## CuRhBa₂ (P6₃/mmc, hexagonal)
r2SCAN+rVV10 results
lightness (L*): 71
CIE a*: -2
b*: -2
metric chroma C*_ab: 3